Computed values

We ran r2SCAN+SOC on Ta5MoN6 in P-6 and found that its unit cell volume is 135.3 Å³, its number of formula units Z is 1 and its volume per atom is 11.27 Å³.